With r²SCAN, we obtain for IrMn2 (Cmcm, #63) a states at Fermi level with spin-orbit coupling of 0.48 per eV per atom and a cohesive energy with spin-orbit coupling of 4.69 eV/atom.
With r²SCAN, we obtain for RhWTa2 (P4/mmm, #123) a states at Fermi level with spin-orbit coupling of 0.62 per eV per atom and a cohesive energy with spin-orbit coupling of 7.27 eV/atom.
With r2SCAN+U, we obtain for BiCuP2O8 (P2_1/m, #11) a states at Fermi level with spin-orbit coupling of 0.16 per eV per atom.
Calculations on Y4GaSbTe2 (P2/m) with r2SCAN+rVV10 yield a states at Fermi level with spin-orbit coupling of 0.25 per eV per atom.
With r²SCAN, we obtain for Pd4ZrHf2Si4 (Immm, #71) a states at Fermi level with spin-orbit coupling of 0.15 per eV per atom.
Calculations on Ag3Te2Se4 (C2/m, #12) with r2SCAN+rVV10 yield a states at Fermi level with spin-orbit coupling of 0.33 per eV per atom.
With r²SCAN, we obtain for SnAlZr10Sb4 (I422, #97) a states at Fermi level with spin-orbit coupling of 0.59 per eV per atom.
With r²SCAN, we obtain for Zr3HfAs4 (P3m1, #156) a states at Fermi level with spin-orbit coupling of 0.32 per eV per atom.
Calculations on Au7Pd4Zr (P-1, #2) with r²SCAN yield a states at Fermi level with spin-orbit coupling of 0.37 per eV per atom.
With r²SCAN, we obtain for Pt12Si5 (I4/m) a states at Fermi level with spin-orbit coupling of 0.38 per eV per atom and a cohesive energy with spin-orbit coupling of 5.54 eV/atom.
With r²SCAN, we obtain for Tb2OsB6 (Pbam) a states at Fermi level with spin-orbit coupling of 0.07 per eV per atom.
With r²SCAN, we obtain for V4CoAuC2 (P-6m2) a states at Fermi level with spin-orbit coupling of 0.70 per eV per atom.
Calculations on Mn2Ni3IrGa2 (P-4m2) with r²SCAN yield a states at Fermi level with spin-orbit coupling of 0.47 per eV per atom.
With r²SCAN, we obtain for IrNi14Co (Amm2, #38) a states at Fermi level with spin-orbit coupling of 1.12 per eV per atom and a cohesive energy with spin-orbit coupling of 4.67 eV/atom.
With r²SCAN, we obtain for Pt5RhNb6 (Immm, #71) a states at Fermi level with spin-orbit coupling of 0.54 per eV per atom and a cohesive energy with spin-orbit coupling of 6.44 eV/atom.
With r²SCAN, we obtain for Sn4Pd4Sr (I4/m, #87) a states at Fermi level with spin-orbit coupling of 0.17 per eV per atom.